* iron cobalt germanide (Fe<sub>3</sub>Co<sub>4</sub>Ge<sub>2</sub>) in P-3m1: r²SCAN highest mode slope 2.2 cm-1/GPa, highest mode Gruneisen parameter 1.42, least Gruneisen parameter of modes from 50 cm-1 1.4, bulk modulus 182 GPa
* intermetallic TiZr<sub>2</sub> in P6/mmm: SevenNet-0 (machine-learned potential) volume 21 Å³/atom
* intermetallic ZrPdAuIn in F-43m: r²SCAN (remark: metallic, and in good metals electrons carry most of the heat) bulk over shear modulus 5.23, longitudinal sound speed 4.01 km/s, transverse sound speed 1.56 km/s, mean sound speed 1.77 km/s, Debye temperature 199 K, minimum lattice thermal conductivity 0.57 W/(m K)
* Tl2TcBr2F4 in C2/m: r²SCAN+rVV10 hole density of states mass 8.9 m_e, effective density of valence states at 300 K 6.7e+20 per cm³, distance to the next valence band of its spin 0.00 eV
* intermetallic Mn<sub>2</sub>Fe<sub>5</sub>Al in I4/mmm, (100) slab, d<sub>slab</sub> = 5.8 Å: HSE net moment 2.6 μB/atom
* CsLiAc2Se4 in Cmcm: r²SCAN+rVV10 calculated least direct gap with spin-orbit coupling 2.24 eV
* Y3IrPtIn3 in P-6: r²SCAN permittivity at 633 nm (ε1) -4.3, permittivity at 633 nm (ε2) 17
* RbDyC<sub>2</sub>O<sub>6</sub> in C2/c: HSE (remark: 4f levels left out) calculated band gap 6.3 eV
* intermetallic Ti<sub>4</sub>MnIn<sub>3</sub> in P4/mmm: r²SCAN + SOC orbital moments (spins along c, Mn) 0.005 μB
* intermetallic Mn<sub>2</sub>Fe in I4/mmm: r²SCAN net moment 0.0 μB/atom
* OsK<sub>2</sub>Cl<sub>4</sub>F<sub>2</sub> in I4/mmm: r²SCAN+rVV10 shifted to the HSE06 gap calculated onset above band gap 0.99 eV, onset of direct absorption at 10 per μm 3.28 eV, direct absorption at 589 nm 0.00 per μm, efficiency of an ideal solar cell 0.5 μm thick by direct absorption 1.1 %
* yttrium silver selenide (YAg<sub>3</sub>Se<sub>3</sub>) in P-31m: r²SCAN mean Bader charge (Ag) 0.29 e, mean Bader charge (Y) 1.96 e, mean Bader charge (Se) -0.95 e
* intermetallic Hf<sub>3</sub>Fe<sub>2</sub>Rh<sub>3</sub>Sn<sub>3</sub> in Imm2, double counting: fixed, bands: r2scan, kelvin: 600: r²SCAN+DMFT at 600 K with a fixed double counting, paramagnetic paramagnet's gap by DMFT 0.0 eV, paramagnet's largest lasting local moment along one axis by DMFT 0.88 μB, largest instantaneous local moment along one axis by DMFT 1.81 μB
* Ru5Si3 in Pbam: r²SCAN shear modulus 122 GPa, Young's modulus 318 GPa, Poisson ratio 0.30, density 9.52 g/cm³, hydrostatic bulk modulus 263 GPa, universal anisotropy index 0.29
* manganese aluminum germanide (MnAl<sub>6</sub>Ge<sub>2</sub>) in P-62m, at the lattice parameters of MnAl<sub>6</sub>Sn<sub>2</sub>: PBEsol+DMFT largest lasting moment of a d shell in the paramagnet 0.682 μB, largest instantaneous moment of a d shell 1.996 μB, mass enhancement of the quasiparticles 1.809
* cobalt gallium tin telluride (CoGaSn<sub>2</sub>Te) in P4/mmm: r²SCAN band centre from the Fermi level (filled shells, Sn 5s) -6.96 eV, electrons per atom (filled shells, Sn 5p) 2.2, band centre from the Fermi level (filled shells, Sn 5p) -3.48 eV, electrons per atom (filled shells, Te 5s) 1.8, band centre from the Fermi level (filled shells, Te 5s) -10.92 eV, electrons per atom (filled shells, Te 5p) 4.4
* intermetallic La<sub>2</sub>Pd<sub>4</sub>GaSn<sub>3</sub> in P-4m2: r²SCAN states at Fermi level with spin-orbit coupling 0.57 per eV per atom
* intermetallic BaPt<sub>3</sub>Ga<sub>4</sub> in P4/mmm: DFT-LDA energy of formation -0.7 eV/atom
* gadolinium tungsten oxide (Gd<sub>2</sub>W<sub>4</sub>O<sub>15</sub>) in P-1: r²SCAN net moment 0.0 μB/atom
* NaCl-type terbium mononitride: r²SCAN+D3 elastic constant C33 365 GPa, elastic constant C44 126 GPa, elastic constant C66 126 GPa
* Ho2FeGa8 in P4/mmm: r²SCAN mean Bader charge (Ho) 1.37 e, mean Bader charge (Fe) -0.23 e, mean Bader charge (Ga) -0.31 e
* MgZr4Pd in P4/mmm: r²SCAN energy of formation -0.2 eV/atom
* Nb<sub>3</sub>TeI<sub>7</sub> in P3m1: HSE06 + SOC undoped Seebeck coefficient (600 K) -329 μV/K, undoped Seebeck coefficient (900 K) -289 μV/K
* Be<sub>2</sub>GeSiAs<sub>4</sub> in I-4, Al on the Be site, 2c position, (x, y, z) = (0, 0.5, 0.25), growth chemical potentials minimizing the defect's E<sub>form</sub>: r²SCAN with HSE06 band edges formation energy with Fermi level in mid gap 0.49 eV